First-principles data

Crystal & Symmetry & Theory & Result \\
\hline
Na$_{3}$Yb$_{2}$CrO$_{6}$ & C2/m, #12 & r²SCAN+U & electron density-of-states effective mass 15 m0; effective density of states for electrons at T = 300 K 1.4e+21 cm⁻³; energy distance to the next-lowest conduction band with the same spin orientation 0.08 eV; hole effective mass 9.1 m0; m*$_{DOS}$,h 17 m0; effective density of states at the valence band edge at 300 K 1.7e+21 cm⁻³ \\
Ba$_{4}$Nb$_{2}$O$_{9}$ & P6$_{3}$/m, #176 & DFT-r2SCAN & electron density-of-states effective mass 2.6 m0; effective density of states for electrons at T = 300 K 1.1e+20 cm⁻³; CB1–CB2 separation 0.03 eV; hole effective mass 6.6 m0; m*$_{DOS}$,h 14 m0; effective density of states at the valence band edge at 300 K 1.3e+21 cm⁻³ \\
C$_{18}$H$_{14}$O$_{3}$ & P$\bar{1}$, #2 & r²SCAN+rVV10 & electron density-of-states effective mass 3.6 m0; effective density of states for electrons at T = 300 K 1.7e+20 cm⁻³; CB1–CB2 separation 0.44 eV; hole effective mass 8.4 m0; m*$_{DOS}$,h 6.9 m0; effective density of states at the valence band edge at 300 K 4.5e+20 cm⁻³ \\
Ba$_{3}$Eu$_{2}$Si$_{2}$N$_{6}$ & C2/c, #15 & DFT-r2SCAN & electron density-of-states effective mass 1.2 m0; effective density of states for electrons at T = 300 K 3.3e+19 cm⁻³; energy distance to the next-lowest conduction band with the same spin orientation 0.05 eV; spin splitting between the conduction band edges 0.03 eV; hole effective mass 8.4 m0; m*$_{DOS}$,h 4.7 m0 \\
Au$_{2}$Se$_{3}$ (gold(III) selenide) & C2/c, #15 & r²SCAN+rVV10 & electron density-of-states effective mass 1.3 m0; effective density of states for electrons at T = 300 K 3.8e+19 cm⁻³; CB1–CB2 separation 0.18 eV; hole effective mass 1.0 m0; m*$_{DOS}$,h 2.4 m0; effective density of states at the valence band edge at 300 K 9.4e+19 cm⁻³ \\
MgZrPd$_{2}$Sb$_{2}$ & I$\bar{4}$2d, #122 & DFT-r2SCAN & electron density-of-states effective mass 2.0 m0; effective density of states for electrons at T = 300 K 7e+19 cm⁻³; CB1–CB2 separation 0.00 eV; hole effective mass 0.35 m0; m*$_{DOS}$,h 0.32 m0; effective density of states at the valence band edge at 300 K 4.5e+18 cm⁻³ \\
C$_{4}$H$_{8}$Cl$_{2}$CoO$_{2}$ & C2/c, #15 & r²SCAN+rVV10 & electron density-of-states effective mass 9.0 m0; effective density of states for electrons at T = 300 K 6.7e+20 cm⁻³; energy distance to the next-lowest conduction band with the same spin orientation 0.04 eV; spin splitting between the conduction band edges 2.99 eV; hole effective mass 44 m0; m*$_{DOS}$,h 17 m0 \\
Sc$_{7}$BCl$_{12}$ & R3, #146 & DFT-r2SCAN & electron density-of-states effective mass 5.3 m0; effective density of states for electrons at T = 300 K 3.1e+20 cm⁻³; energy distance to the next-lowest conduction band with the same spin orientation 0.00 eV; hole effective mass 9.1 m0; m*$_{DOS}$,h 5.5 m0; effective density of states at the valence band edge at 300 K 3.2e+20 cm⁻³ \\
SrZrO$_{3}$ (strontium zirconate) & P4/mbm, #127 & DFT-r2SCAN & electron density-of-states effective mass 1.1 m0; effective density of states for electrons at T = 300 K 3e+19 cm⁻³; CB1–CB2 separation 0.00 eV; hole effective mass 1.7 m0; m*$_{DOS}$,h 3.2 m0; effective density of states at the valence band edge at 300 K 1.4e+20 cm⁻³ \\
C$_{18}$H$_{17}$BrO$_{2}$S & P$\bar{1}$, #2 & r²SCAN+rVV10 & electron density-of-states effective mass 8.3 m0; effective density of states for electrons at T = 300 K 6e+20 cm⁻³; CB1–CB2 separation 0.00 eV; hole effective mass 16 m0; m*$_{DOS}$,h 11 m0; effective density of states at the valence band edge at 300 K 9.5e+20 cm⁻³ \\
CdH2Se2O8 & P21/c & DFT-r2SCAN & electron density-of-states effective mass 0.50 m0; effective density of states for electrons at T = 300 K 8.9e+18 cm⁻³; CB1–CB2 separation 0.98 eV; hole effective mass 9.1 m0; m*$_{DOS}$,h 11 m0; effective density of states at the valence band edge at 300 K 9.1e+20 cm⁻³ \\
PaNBr & R$\bar{3}$m, #166 & r²SCAN+rVV10 & electron density-of-states effective mass 18 m0; effective density of states for electrons at T = 300 K 1.9e+21 cm⁻³; CB1–CB2 separation 0.00 eV; hole effective mass 4.4 m0; m*$_{DOS}$,h 20 m0; effective density of states at the valence band edge at 300 K 2.2e+21 cm⁻³ \\
SrAlO(BO$_{3}$) & Pccn, #56 & DFT-r2SCAN & electron density-of-states effective mass 0.52 m0; effective density of states for electrons at T = 300 K 9.3e+18 cm⁻³; CB1–CB2 separation 0.60 eV; hole effective mass 4.3 m0; m*$_{DOS}$,h 6.0 m0; effective density of states at the valence band edge at 300 K 3.7e+20 cm⁻³ \\
Ba$_{2}$PtO$_{4}$ & I4$_{1}$/acd, #142 & DFT-r2SCAN & electron density-of-states effective mass 4.0 m0; effective density of states for electrons at T = 300 K 2e+20 cm⁻³; CB1–CB2 separation 0.00 eV; hole effective mass 1.8 m0; m*$_{DOS}$,h 3.1 m0; effective density of states at the valence band edge at 300 K 1.4e+20 cm⁻³ \\
NiTaO(PO$_{4}$)$_{2}$ & Pnma, #62 & r²SCAN+U & electron density-of-states effective mass 11 m0; effective density of states for electrons at T = 300 K 9.2e+20 cm⁻³; energy distance to the next-lowest conduction band with the same spin orientation 0.09 eV; hole effective mass 6.9 m0; m*$_{DOS}$,h 7.6 m0; effective density of states at the valence band edge at 300 K 5.2e+20 cm⁻³ \\
MgSc2SnO6 & R3 & DFT-r2SCAN & electron density-of-states effective mass 0.59 m0; effective density of states for electrons at T = 300 K 1.1e+19 cm⁻³; CB1–CB2 separation 1.33 eV; hole effective mass 4.6 m0; m*$_{DOS}$,h 16 m0; effective density of states at the valence band edge at 300 K 1.5e+21 cm⁻³ \\
RbCdRuCl$_{6}$ & C2, #5 & r²SCAN+rVV10 & electron density-of-states effective mass 6.6 m0; effective density of states for electrons at T = 300 K 4.3e+20 cm⁻³; energy distance to the next-lowest conduction band with the same spin orientation 0.00 eV; spin splitting between the conduction band edges 1.35 eV; hole effective mass 11 m0; m*$_{DOS}$,h 7.9 m0 \\
Ba3Ti2O7 & I4/mmm & DFT-r2SCAN & electron density-of-states effective mass 1.6 m0; effective density of states for electrons at T = 300 K 5.2e+19 cm⁻³; CB1–CB2 separation 0.05 eV; hole effective mass 4.7 m0; m*$_{DOS}$,h 14 m0; effective density of states at the valence band edge at 300 K 1.3e+21 cm⁻³ \\
PbSiH2F8 & C2/m & r²SCAN+rVV10 & electron density-of-states effective mass 3.0 m0; effective density of states for electrons at T = 300 K 1.3e+20 cm⁻³; CB1–CB2 separation 1.81 eV; hole effective mass 1.3 m0; m*$_{DOS}$,h 5.6 m0; effective density of states at the valence band edge at 300 K 3.4e+20 cm⁻³ \\
Ba5Ta2O10 & Cmc21 & DFT-r2SCAN & electron density-of-states effective mass 0.89 m0; effective density of states for electrons at T = 300 K 2.1e+19 cm⁻³; CB1–CB2 separation 0.08 eV; hole effective mass 24 m0; m*$_{DOS}$,h 18 m0; effective density of states at the valence band edge at 300 K 1.9e+21 cm⁻³ \\
Tl$_{3}$CeY$_{2}$Se$_{6}$ & C2/m, #12 & r²SCAN+rVV10 & electron density-of-states effective mass 6.3 m0; effective density of states for electrons at T = 300 K 4e+20 cm⁻³; energy distance to the next-lowest conduction band with the same spin orientation 0.00 eV; spin splitting between the conduction band edges 0.24 eV; m*$_{DOS}$,h 20 m0; effective density of states at the valence band edge at 300 K 2.2e+21 cm⁻³ \\
Pr$_{6}$CoBr$_{10}$ & P$\bar{1}$, #2 & r²SCAN+rVV10 & electron density-of-states effective mass 9.2 m0; effective density of states for electrons at T = 300 K 7e+20 cm⁻³; energy distance to the next-lowest conduction band with the same spin orientation 0.17 eV; hole effective mass 4.1 m0; m*$_{DOS}$,h 3.0 m0; effective density of states at the valence band edge at 300 K 1.3e+20 cm⁻³ \\
CeTa3O9 & C2/m & r²SCAN+U & electron density-of-states effective mass 1.3 m0; effective density of states for electrons at T = 300 K 3.8e+19 cm⁻³; energy distance to the next-lowest conduction band with the same spin orientation 0.27 eV; m*$_{DOS}$,h 32 m0; effective density of states at the valence band edge at 300 K 4.5e+21 cm⁻³; E(VB) − E(VB−1) in the spin channel of the valence-band maximum 2.09 eV \\
Na$_{3}$AlSb$_{2}$ & Ibam, #72 & r²SCAN+rVV10 & electron density-of-states effective mass 0.89 m0; effective density of states for electrons at T = 300 K 2.1e+19 cm⁻³; CB1–CB2 separation 0.81 eV; hole effective mass 0.81 m0; m*$_{DOS}$,h 1.3 m0; effective density of states at the valence band edge at 300 K 3.6e+19 cm⁻³ \\
CsRbKBi & F$\bar{4}$3m, #216 & r²SCAN+rVV10 & electron density-of-states effective mass 0.13 m0; effective density of states for electrons at T = 300 K 1.2e+18 cm⁻³; CB1–CB2 separation 1.20 eV; hole effective mass 1.1 m0; m*$_{DOS}$,h 9.0 m0; effective density of states at the valence band edge at 300 K 6.8e+20 cm⁻³ \\
C$_{10}$H$_{10}$N$_{2}$O & P$\bar{1}$, #2 & r²SCAN+rVV10 & electron density-of-states effective mass 5.7 m0; effective density of states for electrons at T = 300 K 3.4e+20 cm⁻³; CB1–CB2 separation 0.11 eV; hole effective mass 6.4 m0; m*$_{DOS}$,h 12 m0; effective density of states at the valence band edge at 300 K 1e+21 cm⁻³ \\
Cs$_{2}$TlPaF$_{8}$ & I$\bar{4}$m2, #119 & DFT-r2SCAN & electron density-of-states effective mass 46 m0; effective density of states for electrons at T = 300 K 7.9e+21 cm⁻³; CB1–CB2 separation 0.00 eV; hole effective mass 4.4 m0; m*$_{DOS}$,h 6.8 m0; effective density of states at the valence band edge at 300 K 4.5e+20 cm⁻³ \\
Rb$_{3}$KCd$_{2}$H$_{8}$ & P$\bar{3}$m1, #164 & DFT-r2SCAN & electron density-of-states effective mass 1.1 m0; effective density of states for electrons at T = 300 K 3e+19 cm⁻³; CB1–CB2 separation 0.35 eV; hole effective mass 2.0 m0; m*$_{DOS}$,h 2.7 m0; effective density of states at the valence band edge at 300 K 1.1e+20 cm⁻³ \\
K$_{3}$MgCd$_{2}$Cl$_{9}$ & P$\bar{3}$m1, #164 & r²SCAN+rVV10 & electron density-of-states effective mass 0.33 m0; effective density of states for electrons at T = 300 K 4.7e+18 cm⁻³; CB1–CB2 separation 2.32 eV; hole effective mass 2.8 m0; m*$_{DOS}$,h 11 m0; effective density of states at the valence band edge at 300 K 8.7e+20 cm⁻³ \\
V$_4$CuLiO$_{12}$ & C2 & DFT-r2SCAN & electron density-of-states effective mass 3.4 m0; effective density of states for electrons at T = 300 K 1.6e+20 cm⁻³; energy distance to the next-lowest conduction band with the same spin orientation 0.03 eV; spin splitting between the conduction band edges 2.15 eV; hole effective mass 3.3 m0; m*$_{DOS}$,h 2.3 m0 \\
LiSrBr$_{3}$ & C2/c, #15 & r²SCAN+rVV10 & electron density-of-states effective mass 0.37 m0; effective density of states for electrons at T = 300 K 5.7e+18 cm⁻³; CB1–CB2 separation 0.49 eV; hole effective mass 2.4 m0; m*$_{DOS}$,h 2.8 m0; effective density of states at the valence band edge at 300 K 1.2e+20 cm⁻³ \\
C$_{3}$H$_{7}$N$_{11}$O$_{2}$ & Cc, #9 & r²SCAN+rVV10 & electron density-of-states effective mass 14 m0; effective density of states for electrons at T = 300 K 1.4e+21 cm⁻³; CB1–CB2 separation 0.00 eV; hole effective mass 7.0 m0; m*$_{DOS}$,h 6.9 m0; effective density of states at the valence band edge at 300 K 4.5e+20 cm⁻³ \\